First-principles data

1. ZrHfMg2 (P21/m): DFT (r2SCAN) states at Fermi level with spin-orbit coupling 0.71 per eV per atom, cohesive energy with spin-orbit coupling 3.72 eV/atom
2. Np3HoCs2O12 (R-3m): DFT (r2SCAN) states at Fermi level with spin-orbit coupling 0.69 per eV per atom
3. AuV4C2S (P-6m2): DFT (r2SCAN) states at Fermi level with spin-orbit coupling 0.74 per eV per atom
4. GaIn2Au4Ba2 (I4/mmm): DFT (r2SCAN) states at Fermi level with spin-orbit coupling 0.44 per eV per atom
5. SrBi(BO3)2 (C2/c): DFT (r2SCAN) states at Fermi level with spin-orbit coupling 0.28 per eV per atom
6. Rh4FeHf5 (P4/mmm): DFT (r2SCAN) states at Fermi level with spin-orbit coupling 0.67 per eV per atom, cohesive energy with spin-orbit coupling 6.33 eV/atom
7. ZrHf3BN3 (Pm-3m): DFT (r2SCAN) states at Fermi level with spin-orbit coupling 0.27 per eV per atom, cohesive energy with spin-orbit coupling 7.20 eV/atom
8. Al2AuCu2PtSc2 (P-4m2): DFT (r2SCAN) states at Fermi level with spin-orbit coupling 0.47 per eV per atom
9. La2Ir4AuAs3 (P-4m2): DFT (r2SCAN) states at Fermi level with spin-orbit coupling 0.34 per eV per atom
10. BaCuPuO5 (C2/c): DFT (r2SCAN) states at Fermi level with spin-orbit coupling 0.12 per eV per atom
11. Cr3Ta3C (Fd-3m): DFT (r2SCAN) states at Fermi level with spin-orbit coupling 0.14 per eV per atom, cohesive energy with spin-orbit coupling 6.02 eV/atom
12. PuYbLi2F8 (I-4): DFT (r2SCAN) states at Fermi level with spin-orbit coupling 0.91 per eV per atom